{"compound": "Be(H2PO2)2", "space_group": "P41212", "method": "r²SCAN+rVV10", "energy above the convex hull [meV atom⁻¹]": 32, "atomization energy per atom [eV atom⁻¹]": 4.35, "theoretical density [g/cm3]": 1.94}
{"compound": "Ti3CrB4", "space_group": "#47", "method": "r²SCAN+SOC", "local orbital moment on Cr for spin quantisation along the a axis [Bohr magnetons]": -0.014}